## NiAl2S3 (space group Cmc21)
r²SCAN results
total spin moment per formula unit: 0.00 μB

## Na2NiAlF7 weberite
HSE06 results
remark: other calculations of this phase find no net moment
total spin moment per formula unit: 2.00 μB

## PdAsS (space group P213, no. 198)
r2SCAN+rVV10 results
total spin moment per formula unit: 0.00 μB

## ZrIrSn (space group P-62c)
r²SCAN results
total spin moment per formula unit: 0.00 μB

## RuTeS (space group Pbca, no. 61)
r2SCAN+rVV10 results
total spin moment per formula unit: 0.00 μB

## CoO(OH) (cobalt oxide hydroxide) (space group Pmn21, no. 31)
PBE0 results
total spin moment per formula unit: 0.00 μB

## SrMgTl2 (space group Fm-3m, no. 225)
r²SCAN results
total spin moment per formula unit: 0.00 μB

## GdCd3 (space group P63/mmc)
r²SCAN results
total spin moment per formula unit: 0.00 μB

## BiZn8Ta7O28 (space group Cm, no. 8)
r2SCANh results
total spin moment per formula unit: 0.00 μB

## GdBiFe2O6 (space group Pmc21, no. 26)
PBE+U results
total spin moment per formula unit: 0.00 μB

## orthorhombic indium monosulfide
optB86b-vdW results
total spin moment per formula unit: 0.00 μB

## Li2Pd (space group P6/mmm, no. 191)
r²SCAN results
total spin moment per formula unit: 0.00 μB

## FeBi2Se4 (space group R-3m)
LDA results
remark: another spin order may be lower
total spin moment per formula unit: 4.00 μB

## Th3OsGa2Al3 (space group P-62m, no. 189)
r²SCAN results
total spin moment per formula unit: 0.00 μB

## Mn5Re2O12 (space group C2/m, no. 12)
r²SCAN results
remark: another spin order may be lower
total spin moment per formula unit: 23.0 μB

## Y3ScTi4O14 (space group C2/c, no. 15)
r²SCAN results
total spin moment per formula unit: 0.00 μB